First-principles data

Formula; Space group; System; Method; Remark; Result
Mg3ZnCl8; R-3m, rhombohedral; -; r2SCAN+rVV10; -; "E above hull 7 meV per atom; cohesive energy 3.49 eV/atom; theoretical density 2.67 g/cm³"
low-temperature Ru2Ge3; -; Ga(Ge) defect, site 8d at 0.17 0.07 0.59, in the growth that favours it most; r2SCAN with HSE06 band edges; -; formation energy ΔEf with the Fermi level at the center of the bandgap -0.26 eV
Sc6NiTe2; P-62m, hexagonal; -; r²SCAN; -; "average phonon frequency of the Sc atoms 174 cm^-1; average phonon frequency of the Ni atoms 111 cm^-1; average phonon frequency of the Te atoms 114 cm^-1"
YRu2Ge2; I4/mmm, tetragonal; -; r²SCAN; -; "imaginary dielectric function ε2 (interband only) at 0.5 eV 29; imaginary dielectric function ε2 (interband only) at 0.75 eV 34; imaginary dielectric function ε2 (interband only) at 1 eV 18; imaginary dielectric function ε2 (interband only) at 1.25 eV 13; imaginary dielectric function ε2 (interband only) at 1.5 eV 10; imaginary dielectric function ε2 (interband only) at 2 eV 16"
Bi2Ge2O7; C2/m, monoclinic; at 12 GPa; PBEsol; -; "wavenumber of the lowest-lying optical phonon at the Brillouin zone centre (negative if imaginary) 50.66 cm^-1; average high-frequency dielectric constant 5.509; direction-averaged n(0) 2.347"
NiB4O7; Cmcm; -; r2SCAN+U; -; "avg. on-site spring constant k of Ni 229 N/m; avg. on-site spring constant k of B 500 N/m; avg. on-site spring constant k of O 433 N/m"
LuF3; Pnma; (111) surface; r²SCAN; -; surface energy γ 0.76 J/m2
AlSiO3; P-31m, trigonal; -; HSE06; -; calculated bandgap energy 6.83 eV
PdBi3; Im-3; -; r2SCAN+rVV10; -; "imaginary dielectric function ε2 (interband only) at 0.5 eV 85; imaginary dielectric function ε2 (interband only) at 0.75 eV 65; imaginary dielectric function ε2 (interband only) at 1 eV 48; imaginary dielectric function ε2 (interband only) at 1.25 eV 38; imaginary dielectric function ε2 (interband only) at 1.5 eV 34; imaginary dielectric function ε2 (interband only) at 2 eV 20"
Sr2Pd6InP; Pmmn, orthorhombic; -; r²SCAN; -; "In quadrupolar coupling magnitude 468 MHz; position of the highest-frequency peak in the indium NQR spectrum 77.9 MHz; electric field gradient Vzz at P 1.77 ×10²¹ V/m²; quadrupole asymmetry parameter for phosphorus 0.93"
defect chalcopyrite CdAl2Se4; I-4, tetragonal; +1.6% biaxial strain in the (001) plane; r²SCAN; -; "elastic strain energy 1.590 meV per atom; mean in-plane stress σ∥ (positive = tensile) 0.647 GPa"
half-Heusler ZrNiGe; F-43m; -; r²SCAN; signs depend on the cell's orientation; r41^el 2.04 pm/V
trigonal Ge2As2Te5 (0001)/apatite Ca5P3O12F (11-20) heterointerface; -; -; r2SCAN+rVV10 with HSE06 band edges; -; "valence band offset (Ge2As2Te5 relative to Ca5P3O12F) 2.79 eV; conduction band offset (Ge2As2Te5 relative to Ca5P3O12F) -4.31 eV"
CaRu2Ge2; I4/mmm; -; r²SCAN; -; K0 113 GPa
amorphous Si41C31B14N14 (2.341 g/cm3); -; -; r2SCAN with HSE06's shift; "a learned potential made the glass; this method failed a lab check: refractive index"; RI at 633 nm 2.823
CsSmSnS3; P21/m, monoclinic; -; r2SCAN+rVV10 shifted to the HSE06 gap; 4f levels left out; "calculated absorption threshold measured from the band-gap energy 0.09 eV; direct-transition absorption onset at α = 10 × 10⁴ cm⁻¹ 2.67 eV; optical absorption coefficient for vertical transitions at a wavelength of 589 nm 5.3 per μm; η_max of an ideal 0.5 μm thick solar cell (direct transitions only) 23.9 %"